Task: estimate the HISS result for Cu2Ga2SeSTe2 (C2).
Answer: unit cell volume 378.0 Å³, number of formula units Z 2 and volume per atom 23.62 Å³